{"compound": "Sn7S5Se2", "space_group": "R-3m, #166", "method": "LDA", "volume of the conventional unit cell (hexagonal axes) [Å³]": 999.3, "number of formula units Z": 3, "volume per atom [Å³]": 23.79}
{"compound": "La2CuAlO6", "space_group": "R32", "method": "r²SCAN+U", "unit cell volume (hexagonal axes, Z = 6) [Å³]": 675.0, "volume per atom [Å³]": 11.25}
{"compound": "NiTiO3", "space_group": "P1, #1", "method": "r²SCAN+U", "unit cell volume [Å³]": 154.3, "number of atoms in the cell": 15}
{"compound": "VCr3Ir4", "space_group": "I4/mmm, #139", "method": "r²SCAN", "unit-cell volume (16 atoms) [Å³]": 219.0}
{"compound": "Y3InZn2", "space_group": "P4/mmm", "method": "PBEsol", "cell volume V (Z = 1) [Å³]": 138.2, "volume per atom [Å³]": 23.03}
{"compound": "HfNi2Ge", "space_group": "P63/mmc, #194", "method": "MACE-MPA-0 (machine-learned potential)", "unit cell volume (8 atoms) [Å³]": 114.0}
{"compound": "Ba2RhIrN2", "space_group": "Pmmm", "method": "r²SCAN", "volume of the conventional unit cell (6 atoms) [Å³]": 124.0}
{"compound": "In3AlNSb3", "space_group": "Amm2, #38", "method": "PET-MAD-S 1.6 (machine-learned potential)", "volume of the conventional unit cell [Å³]": 447.8, "number of atoms in the cell": 16}
{"compound": "SrCu2Al9", "space_group": "P6/mmm", "method": "r²SCAN+rVV10", "volume of the unit cell [Å³]": 216.7, "number of atoms in the cell": 12, "volume per atom [Å³]": 18.06}
{"compound": "UTa2OS6Cl6", "space_group": "P-1, #2", "method": "r²SCAN+rVV10", "volume of the unit cell (Z = 2) [Å³]": 807.7}
{"compound": "KSrSc6Au8Ge8", "space_group": "P3, #143", "method": "r²SCAN", "cell volume V [Å³]": 1449, "number of atoms in the cell": 72}
{"compound": "BiAsO3", "space_group": "P41, #76", "method": "PBEsol", "conventional cell volume [Å³]": 286.2, "number of formula units Z": 4, "volume per atom [Å³]": 14.31}
{"compound": "Ca2CuSb", "space_group": "I4/mmm, #139", "method": "HSE06", "volume of the conventional unit cell [Å³]": 207.5, "number of formula units Z": 2, "volume per atom [Å³]": 25.94}
{"compound": "CdMg3S3Te", "space_group": "P3m1, #156", "method": "PBEsol", "volume of the conventional unit cell [Å³]": 203.9, "number of formula units Z": 1}
{"compound": "Y2LaScSi4O14", "space_group": "C2", "method": "LDA", "unit-cell volume (44 atoms) [Å³]": 554.0}
{"compound": "Hf4TiPt3", "space_group": "Cmmm", "method": "PBEsol", "cell volume V [Å³]": 286.5, "number of atoms in the cell": 16}